Simulation summary

r²SCAN run on monoclinic Ca2Al2Ge3 (C2/m) finished: average Bader volume per Ca atom = 14.6 Å³, average Bader volume per Al atom = 9.9 Å³, average Bader volume per Ge atom = 36.6 Å³
PET-OMat-S (machine-learned potential) run on Pd3Bi (I4/mmm) finished: compression modulus = 121 GPa
r2SCAN with HSE06 band edges run on monoclinic Ca11Al14O32 (C2), La(Ca), site 4c at 0.13 0.36 0.39, in the growth that favours it most (remark: further charges may be stable) finished: charge-state +1 formation energy (E_F at the VB maximum) = -3.65 eV
r²SCAN run on tetragonal ZnIrSbO6 (P4_2nm) finished: ΔE_hull = 34 meV atom⁻¹, cohesive energy of the solid = 4.41 eV/atom, density = 7.94 g cm⁻³, SOC-corrected formation energy = -1.284 eV/atom